{"compound": "HfZr3CN3", "space_group": "P4mm", "method": "DFT-PBEsol", "bulk elastic modulus [GPa]": 264}
{"compound": "ThOs2Al2B", "space_group": "No. 123", "method": "DFT-r2SCAN", "bulk elastic modulus [GPa]": 182}
{"compound": "IrGe", "space_group": "No. 194", "method": "DFT-r2SCAN", "bulk elastic modulus [GPa]": 207}
{"compound": "ordered InSb0.5As0.5", "space_group": "No. 122", "method": "r2SCAN+rVV10", "bulk elastic modulus [GPa]": 52}
{"compound": "SrBiFeSnO6", "space_group": "No. 146", "system": "at the lattice parameters of SrBiFeTiO6", "method": "DFT-HSE06", "bulk elastic modulus [GPa]": 174}
{"compound": "MgPb2SSe2", "space_group": "No. 164", "method": "DFT-PBEsol", "bulk elastic modulus [GPa]": 60}
{"compound": "ZrGe", "space_group": "Cmcm", "method": "DFT-PBEsol", "bulk elastic modulus [GPa]": 135}
{"compound": "La2Ni4SbAs3", "space_group": "No. 115", "method": "DFT-r2SCAN", "bulk elastic modulus [GPa]": 118}
{"compound": "LiZnGe", "space_group": "No. 187", "method": "DFT-r2SCAN", "bulk elastic modulus [GPa]": 59}
{"compound": "Y3Pd2Au3", "space_group": "No. 123", "method": "r2SCAN+rVV10", "bulk elastic modulus [GPa]": 110}
{"compound": "SrMgCd5", "space_group": "No. 119", "method": "PET-MAD-S 1.6 (machine-learned potential)", "bulk elastic modulus [GPa]": 46}
{"compound": "Mg3Ag6Zn", "space_group": "P4mm", "method": "DFT-r2SCAN", "bulk elastic modulus [GPa]": 81}
{"compound": "La12Ni6Si", "space_group": "Im-3", "method": "DFT-r2SCAN", "bulk elastic modulus [GPa]": 39}
{"compound": "TiCr2Al5", "space_group": "No. 139", "method": "DFT-r2SCAN", "bulk elastic modulus [GPa]": 108}
{"compound": "BaMo2O4(PO4)2", "space_group": "No. 14", "method": "DFT-r2SCAN", "bulk elastic modulus [GPa]": 63}
{"compound": "Zn3Al2Ge3P8", "space_group": "No. 81", "method": "DFT-r2SCAN", "bulk elastic modulus [GPa]": 86}